DFT results

Calculations on MnFeAuAl (F-43m, No. 216) with SCAN (remark: another spin order may be lower) yield a total spin moment per formula unit of 4.98 μB.
With r²SCAN, we obtain for NaTl2Sb (P4/mmm, No. 123) a net moment per formula unit of 0.00 μB.
With r²SCAN, we obtain for Sc4FeAl3 (Im-3m, No. 229) a magnetic moment of 0.55 μB per formula unit.
Calculations on Ba2LaRhO6 (C2/m, No. 12) with BEEF-vdW yield a total magnetic moment of 2.0 μB per formula unit.
With r²SCAN, we obtain for ErPSe4 (I41/acd, No. 142) (remark: 4f moments left out) a total magnetic moment per formula unit of 0.00 μB.
Calculations on LuIr7 (Fm-3m, No. 225) with r²SCAN yield a magnetic moment of 0.00 μB per formula unit.
With LAK, we obtain for TaCo2 (I4/mmm, No. 139) (remark: other calculations of this phase find no net moment) a total spin moment of 3.13 μB/formula unit.
With PBEsol+SOC, we obtain for Ca2DyS3 (P-3m1) (remark: another spin order may be lower) a magnetic moment of 4.41 μB per formula unit.
Calculations on SrScRhS4 (R3m) with r²SCAN yield a total spin moment of 0.00 μB per formula unit.
Calculations on CuFeO3 (R-3, No. 148) with HSEsol yield a magnetic moment of 3.0 μB/formula unit.
Calculations on Ni2PtCl6 (P-3m1) with r²SCAN (remark: the magnetic order is undecided) yield a total spin moment of 0.00 μB/formula unit.
Calculations on Sn3GeSe4 (Pmc21, No. 26) with HSEsol yield a total magnetic moment per formula unit of 0.00 μB.
With r²SCAN+rVV10, we obtain for LiSrB3S6 (Cc, No. 9) a magnetic moment per formula unit of 0.00 μB.
With PBEsol, we obtain for Bi2TeO6 (P21/c, No. 14) a total magnetization of 0.00 μB per formula unit.
Calculations on Rh3Ni5 (Cmmm, No. 65) with PBEsol yield a total magnetic moment of 1.75 μB per formula unit.
Calculations on Mn3Ni2AgP3 (Amm2, No. 38) with PBEsol (remark: another spin order may be lower) yield a total magnetization of 6.42 μB per formula unit.